Calculations on rhombohedral Ba3IrO9Ru2 in R-3m with r2SCAN yield a bulk modulus B of 114 GPa.
With r2SCAN, we obtain for PdSbSe in P213 a number of 4p electrons per selenium atom in filled states of 4.5 and a band center ε_4p − E_F of occupied Se states of -3.70 eV.